First-principles data

When Hf3Ge2 in No. 127 is calculated with DFT-PBEsol, the unit cell volume (10 atoms) is 184.0 Å³.

We ran PET-OMat-S (machine-learned potential) on CaMg in No. 221 and found that its unit cell volume is 62.45 Å³, its number of formula units Z is 1 and its volume per atom is 31.22 Å³.

When CaO2 in I4/mmm is calculated with AM05, the unit cell volume (Z = 2) is 74.06 Å³ and the volume per atom is 12.34 Å³.

We ran DFT-r2SCAN on B7N4Sb3 in No. 119 and found that its unit cell volume is 312.2 Å³, its number of atoms in the cell is 28 and its volume per atom is 11.15 Å³.

We ran DFT-PBEsol on PbGeO4 in No. 119 and found that its unit cell volume is 159.2 Å³, its number of atoms in the cell is 12 and its volume per atom is 13.26 Å³.

When Ag2Bi2S3Se in No. 5 is calculated with PET-MAD-S 1.6 (machine-learned potential), the unit cell volume is 374.6 Å³ and the number of formula units Z is 2.

We ran DFT-r2SCAN on TbPdAs in No. 62 and found that its unit cell volume (Z = 4) is 231.5 Å³ and its volume per atom is 19.29 Å³.

We ran DFT-r2SCAN on CaGaGe in No. 44 and found that its unit cell volume (Z = 4) is 266.4 Å³.

When CaMgZnN2 in No. 156 is calculated with BEEF-vdW, the unit cell volume is 65.60 Å³, the number of atoms in the cell is 5 and the volume per atom is 13.12 Å³.

We ran LAK on WSi in P213 and found that its unit cell volume is 116.9 Å³ and its number of formula units Z is 4.

When NbMo3S2Se6 in No. 156 is calculated with rev-vdW-DF2, the unit cell volume (Z = 1) is 241.5 Å³ and the volume per atom is 20.12 Å³.

When Cs2KRbAu4Se4 in No. 44 is calculated with DFT-PBEsol, the unit cell volume is 797.1 Å³ and the number of atoms in the cell is 24.

We ran SevenNet-l3i5 (machine-learned potential) on BaCu in Pnma and found that its unit cell volume (Z = 4) is 258.3 Å³.

When Cd3Zn2S2Te3 in No. 160 is calculated with PET-MAD-S 1.6+D3(BJ) (machine-learned potential), the unit cell volume (hexagonal axes) is 837.7 Å³, the number of formula units Z is 3 and the volume per atom is 27.92 Å³.

When Pd5Se4 in No. 14 is calculated with DFT-r2SCAN, the unit cell volume (18 atoms) is 338.6 Å³ and the volume per atom is 18.81 Å³.

When V3TaRu2 in No. 123 is calculated with DFT-r2SCAN, the unit cell volume (6 atoms) is 84.46 Å³.

When Y3AlS6 in No. 146 is calculated with DFT-r2SCAN, the unit cell volume (hexagonal axes, 30 atoms) is 692.7 Å³.

We ran DFT-r2SCAN on cupromolybdite (Cu3Mo2O9) and found that its unit cell volume is 775.6 Å³ and its number of formula units Z is 4.

When Nb2Si in No. 140 is calculated with DFT-r2SCAN, the unit cell volume is 195.5 Å³ and the number of formula units Z is 4.

We ran DFT-PBEsol on NaAlSbH in No. 186 and found that its unit cell volume is 175.5 Å³ and its number of formula units Z is 2.

We ran DFT-r2SCAN on Pb2BeCd3Se6 in P3m1 and found that its unit cell volume (12 atoms) is 357.8 Å³ and its volume per atom is 29.82 Å³.

When rock-salt lead telluride in No. 225 is calculated with HSE06+D3, the unit cell volume is 260.9 Å³, the number of formula units Z is 4 and the volume per atom is 32.61 Å³.

When WCu in P-1 is calculated with r2SCAN+SOC, the unit cell volume (4 atoms) is 55.73 Å³.

We ran DFT-r2SCAN on CoRuSiP in No. 31 and found that its unit cell volume is 99.20 Å³ and its number of atoms in the cell is 8.

We ran r2SCAN+rVV10 on (O2)Bi2F7 in No. 12 and found that its unit cell volume is 469.5 Å³ and its number of atoms in the cell is 22.

When W3Ge2Si4 in Fmm2 is calculated with SevenNet-l3i5 (machine-learned potential), the unit cell volume (36 atoms) is 513.4 Å³ and the volume per atom is 14.26 Å³.

When KInCu2O4 in No. 38 is calculated with DFT-PBEsol, the unit cell volume is 205.1 Å³ and the number of formula units Z is 2.

When B2 VRu in No. 221 is calculated with DFT-PBE, the unit cell volume (2 atoms) is 27.12 Å³.

We ran DFT-r2SCAN on ZrRh in Pm-3m and found that its unit cell volume is 35.32 Å³ and its number of atoms in the cell is 2.

We ran DFT-PBEsol on CdF2 (cadmium fluoride) in No. 136 and found that its unit cell volume (6 atoms) is 91.40 Å³.

When ScUO3 in No. 74 is calculated with DFT-r2SCAN, the unit cell volume (Z = 4) is 263.4 Å³.

When Sn2Ge5Si in No. 156 is calculated with GFN1-xTB (tight binding), the unit cell volume is 206.8 Å³ and the number of formula units Z is 1.